Task: estimate the DFT-PBEsol result for RuPt3 (Imm2, No. 44).
Answer: volume of the unit cell (Z = 2) 117.2 Å³

Task: estimate the DFT (r2SCAN) result for ErCo3Ga2 (P6/mmm, No. 191).
Answer: unit cell volume (Z = 3) 261.9 Å³

Task: estimate the DFT (r2SCAN) result for Sr2Ru3O8 (C2/m, No. 12).
Answer: volume of the conventional unit cell 359.6 Å³, number of atoms in the cell 26 and volume per atom 13.83 Å³

Q: What does Stillinger-Weber (force field) give for ZnCd3Te4 (P-43m, No. 215)?
A: The volume of the unit cell is 260.1 Å³ and the number of atoms in the cell is 8.

Q: What does DFT-PBEsol give for CsLaMo2O8 (P-3m1, No. 164)?
A: The cell volume (Z = 1) is 269.7 Å³ and the volume per atom is 22.47 Å³.

Q: What does DFT (r2SCAN) give for MgHf2 (R-3m, No. 166)?
A: The conventional cell volume (hexagonal axes) is 202.8 Å³, the number of atoms in the cell is 9 and the volume per atom is 22.54 Å³.

Q: What does PET-MAD-S 1.6 (machine-learned potential) give for YW6P4Cl4 (P-1)?
A: The volume of the unit cell is 287.9 Å³ and the number of atoms in the cell is 15.

Q: What does DFT (LDA) give for Rb3SbSe4 (I-43m, No. 217)?
A: The conventional cell volume is 515.5 Å³, the number of atoms in the cell is 16 and the volume per atom is 32.22 Å³.

Q: What does DFT-PBEsol give for ZnSiN2 (R3m)?
A: The cell volume (hexagonal axes) is 125.1 Å³ and the number of formula units Z is 3.

Task: estimate the GFN1-xTB (tight binding) result for Al4SbAs2P (P-42m, No. 111).
Answer: unit-cell volume (8 atoms) 179.0 Å³

Task: estimate the PET-OMAD-S (machine-learned potential) result for CsTlCu2Br3Cl (P1, No. 1).
Answer: unit cell volume 260.3 Å³, number of atoms in the cell 8 and volume per atom 32.54 Å³

Task: estimate the DFT (r2SCAN) result for chalcopyrite CuGaS2.
Answer: volume of the conventional unit cell (16 atoms) 297.4 Å³

Task: estimate the rev-vdW-DF2 result for diamond cubic Si (Fd-3m, No. 227).
Answer: cell volume V 162.6 Å³ and number of atoms in the cell 8

Task: estimate the optB88-vdW result for MgZn2O3 (Imm2, No. 44).
Answer: unit cell volume (12 atoms) 147.3 Å³

Q: What does SOGGA give for CuSnCl3 (Pm, No. 6)?
A: The cell volume V is 130.3 Å³ and the number of formula units Z is 1.

Task: estimate the PET-OMat-S (machine-learned potential) result for Nb2Mo3N5 (P-6m2, No. 187).
Answer: cell volume V 105.4 Å³ and number of atoms in the cell 10

Q: What does MACE-MPA-0 (machine-learned potential) give for Mg2Te3O8 (C2/c)?
A: The unit-cell volume is 792.5 Å³ and the number of formula units Z is 4.

Task: estimate the DFT-PBEsol result for CsAgCdSe2 (I-4m2, No. 119).
Answer: unit cell volume 277.7 Å³, number of formula units Z 2 and volume per atom 27.77 Å³

Q: What does DFT-PBEsol give for KBiS2 (P-3m1, No. 164)?
A: The unit cell volume is 107.6 Å³ and the number of formula units Z is 1.

Q: What does DFT-PBE give for 4H-Ag (P63/mmc, No. 194)?
A: The cell volume V is 71.34 Å³, the number of atoms in the cell is 4 and the volume per atom is 17.83 Å³.

Q: What does DFT (r2SCAN) give for U2BN (R-3m, No. 166)?
A: The volume of the conventional unit cell (hexagonal axes) is 337.4 Å³, the number of atoms in the cell is 24 and the volume per atom is 14.06 Å³.

Q: What does DFT (r2SCAN) give for Hf2NiAl (Pmm2, No. 25)?
A: The cell volume V (Z = 1) is 69.64 Å³.

Task: estimate the hybrid DFT (HSE06) result for La2O3 (Pnma, No. 62).
Answer: cell volume 315.6 Å³ and number of formula units Z 4

Q: What does vdW-DF-C09 give for Ge4SSeTe2 (I-42m, No. 121)?
A: The unit cell volume is 487.1 Å³ and the number of formula units Z is 2.